Computed values

With r²SCAN+U, we obtain for monoclinic Zr2CoNaF11 (space group C2/m, no. 12) a magnetic moment per atom of 0.00 μ_B/atom.
Calculations on hexagonal Ti4SiC2Sb (space group P-6m2, no. 187) with r2SCAN yield a bulk modulus K of 159 GPa.
Calculations on Y3CoTe (space group P21/m) (+3% shear strain between [010] and [100]) with r2SCAN yield a DOS within ~0.2 eV of EF of 0.638 states/eV per atom, an E_strain of 2.659 meV/atom and a shear stress component of 1.080 GPa.
With HISS, we obtain for tetragonal Ag2InAu2Sb (space group P-4m2, no. 115) a volume of 22.5 Å³ per atom.
With r²SCAN+rVV10, we obtain for monoclinic C12H30I4N2 (space group C2/m, no. 12) an energy separation ΔE to the next valence band of 0.00 eV.
Calculations on cubic Ca2As (space group Fm-3m, no. 225) with r²SCAN+rVV10 yield a g(EF) of 0.39 per eV per atom.
Calculations on RbLiMnSe2 (space group I-4m2) with r²SCAN+rVV10 yield a largest on-site spin moment (sphere-integrated) of 4.18 Bohr magnetons.
With r2SCAN, we obtain for Ag2AsS2 (space group Pc) a computed band gap Eg of 0.82 eV.
With r2SCAN, we obtain for Hf4GaP (space group P4/mcc) a main component Vzz of the EFG tensor at Hf of 7.48 ×10²¹ V/m², a Hf quadrupolar asymmetry parameter ηQ of 0.06, an absolute value of eQV_zz/h at the hafnium nucleus of 610 MHz, a frequency of the uppermost Hf NQR line of 131 MHz, a main component Vzz of the EFG tensor at Ga of 6.27 ×10²¹ V/m² and a Ga quadrupolar asymmetry parameter ηQ of 0.00.
With r²SCAN+D3(BJ), we obtain for triclinic C3H3N7O3 (space group P-1, no. 2) (biaxial ε∥ = -1.6%, (100) plane) a computed band gap Eg of 3.30 eV.
Calculations on triclinic C20H8F12N2O8Ru2 (space group P-1, no. 2) with HSE06 yield a computed direct gap Eg^dir of 1.72 eV.
With r2SCAN, we obtain for Ca2Au3ZnSn4 (space group P-4m2) a density of 8.50 g/cm3.
Calculations on R-3m BaGeF6(10-10) on P21 HfZrO4(001) [ferroelectric hafnia (100)] with r²SCAN+rVV10 yield a work of interfacial separation of 0.653 J m-2, a smallest cross-interface atomic separation of 2.30 Å and an interfacial dipole of -0.688 eV.
Calculations on C2/m Sb2AsS2(20-1)/F-43m zinc selenide (110) with r²SCAN+rVV10 yield a work of interfacial separation of 0.28 J m-2, a smallest cross-interface atomic separation of 3.30 Å and an interfacial dipole of 0.15 eV.
Calculations on monoclinic AgMoO5P (space group C2/c, no. 15) with r²SCAN+U yield a highest magnetic moment on any atom of 1.14 Bohr magnetons, a saturation magnetization of 0.00 T and an energy of the lowest non-ferromagnetic order relative to the ferromagnetic state of -2 meV per magnetic atom.
With r2SCAN, we obtain for rhombohedral ordered AlAs0.2Sb0.8 (space group R3m, no. 160) (under an applied pressure of 0.5 GPa) a dilatation ΔV/V of -0.835 %.
Calculations on cubic RhRu6Ti (space group Fm-3m, no. 225) with PBEsol yield a bulk modulus K of 305 GPa.
With r2SCAN, we obtain for orthorhombic ordered Hf0.25Ti0.75Ru (space group Pmmm, no. 47) an absorption cross section per unit volume of a small sphere in water from 400 to 700 nm of 7.2 μm²/μm³ and an absorption cross section per unit volume of a small sphere in water from 700 to 1350 nm of 3.1 μm²/μm³.
With r²SCAN+D3(BJ), we obtain for PtTeS (space group P3m1) a volume of 20.8 Å³ per atom.
With r2SCAN, we obtain for cubic GaRuMnTa (space group F-43m, no. 216) a volume of 14.6 Å³ per atom.
With HSE06, we obtain for tetragonal Al4Ga2HgLa (space group P4/mmm, no. 123) a DOS within ~0.2 eV of EF of 0.235 states/eV per atom.
With r²SCAN+rVV10, we obtain for monoclinic C7H6Br2N4Zn (space group P21/c, no. 14) a ΔE_hull of 234 meV/atom, a cohesion energy of 4.72 eV/atom and a density of 2.44 g/cm3.
With QSGW, we obtain for orthorhombic ZnMg3CsPAs2 (space group Pmm2, no. 25) (biaxial ε∥ = -1.5%, (010) plane) a computed Eg (direct) of 1.948 eV and a 50th-percentile optical transition energy of 5.167 eV.
With r2SCAN, we obtain for orthorhombic PdZr3C (space group Cmcm, no. 63) a formation energy of -0.73 eV/atom.